Calculated properties

Within GGA-PBEsol, V2Cr3Ru (R-3m) is found to have a volume of the conventional unit cell (hexagonal axes, Z = 3) of 228.3 Å³ and a volume per atom of 12.68 Å³.